Computed values

DFT-PBEsol gives Ge2 Si4 W3 in C222, no. 21 a lowest Γ-point phonon frequency excluding acoustic modes (imaginary reported as negative) of 127.1 cm⁻¹.
PET-OMat-S (machine-learned potential) gives CaLi2Zn2 in I4/mmm (on the lattice of CaCu2Zn2) a lowest Γ-point phonon frequency excluding acoustic modes (imaginary reported as negative) of 56.67 cm⁻¹.
r2SCAN+D3(BJ) predicts that O5 Se1 Y2 in Aem2, no. 39 has a lowest Γ-point phonon frequency excluding acoustic modes (imaginary reported as negative) of -88.28 cm⁻¹.
DFT-PBEsol gives tungsten(VI) oxide in P-421m, no. 113 (-0.75% biaxial strain in the (001) plane) (remark: doubtful: the cell's symmetry or starting geometry may have kept it from a lower structure) a lowest Γ-point phonon frequency excluding acoustic modes (imaginary reported as negative) of -185.4 cm⁻¹.